| Compound | Symmetry | Method | Result |
|---|---|---|---|
| Pt$_{3}$Ni$_{5}$Ge$_{3}$Si$_{5}$ | Cm, monoclinic | r²SCAN | conventional cell volume (32 atoms) 437.5 Å³ |
| YPdHgGe2 | I-4m2 | r2SCAN+SOC | conventional cell volume 196.4 Å³; number of atoms in the cell 10 |
| Ge$_{2}$MoO$_{7}$ | P1, triclinic | r²SCAN | conventional cell volume 116.8 Å³; number of formula units Z 1 |
| BaWSiN4 | I-4 | HSE | conventional cell volume (14 atoms) 247.4 Å³ |
| HfZrCoNi$_{3}$Si$_{4}$ | P2, monoclinic | SevenNet-l3i5 (machine-learned potential) | conventional cell volume 136.7 Å³; number of formula units Z 1 |
| Ta$_{6}$Mo$_{5}$Ir | Immm, orthorhombic | r²SCAN | conventional cell volume 396.2 Å³; number of formula units Z 2 |
| Cs$_{5}$AuSn$_{4}$ | P$\bar{1}$, triclinic | r²SCAN | conventional cell volume 986.0 Å³; number of atoms in the cell 20 |
| In3AlP4 | Pm | LAK | conventional cell volume 200.8 Å³; number of formula units Z 1 |